Computed values

Within DFT-PBEsol, A15 Nb$_3$Bi is found to have a cell volume of 149.7 Å³ and a number of atoms in the cell of 8.

Lu$_2$ZrRh (P4/mmm) was studied in DFT (r2SCAN), where its volume of the conventional unit cell (4 atoms) equals 89.03 Å³.

Within DFT-PBE, fcc Cu is found to have a cell volume V (4 atoms) of 47.91 Å³.

Within HISS, Ni$_9$Ga$_2$Ge (P-3m1) (remark: doubtful) is found to have a unit cell volume of 134.0 Å³ and a number of atoms in the cell of 12.

Within DFT (r2SCAN), ZrSnO$_4$ (I4$_1$/amd) is found to have a cell volume V (Z = 4) of 316.3 Å³.

MgLa$_2$TiO$_6$ (R-3) was studied in r²SCAN+D3(BJ), where its volume of the unit cell (hexagonal axes) equals 360.3 Å³ and its number of formula units Z equals 3.

Hf$_2$TiRh$_3$Ni$_2$B (Amm2) was studied in DFT (r2SCAN), where its unit cell volume equals 245.6 Å³ and its number of formula units Z equals 2.

Within r²SCAN+rVV10, InSe (I-42d) is found to have a unit cell volume of 473.8 Å³ and a number of atoms in the cell of 16.

Within WC, D03 Cu$_3$Sn is found to have a unit-cell volume (16 atoms) of 224.6 Å³.

YScTeSe (R3m) was studied in DFT (r2SCAN), where its volume of the conventional unit cell (hexagonal axes, Z = 3) equals 296.9 Å³.

Within DFT-PBE, Zn2Al5 (C2/m) is found to have a volume of the conventional unit cell (Z = 2) of 226.9 Å³.

Ga$_5$YN$_6$ (P3m1) was studied in PET-OMAD-S+D3(BJ) (machine-learned potential), where its unit cell volume (12 atoms) equals 145.7 Å³.

Within DFT (r2SCAN), NbV2Al3 (C2/m) is found to have a conventional cell volume of 179.5 Å³, a number of formula units Z of 2 and a volume per atom of 14.96 Å³.

Within DFT-PBEsol, ScTi$_3$N$_4$ (P6$_3$/mmc) is found to have a conventional cell volume (Z = 2) of 154.9 Å³.

TaNiCu$_2$ (P4/mmm) was studied in hybrid DFT (HSE06), where its unit cell volume equals 51.91 Å³ and its number of atoms in the cell equals 4.

CsNiI$_3$ (P6$_3$/mmc) was studied in r²SCAN+U+rVV10, where its cell volume V (Z = 2) equals 370.1 Å³.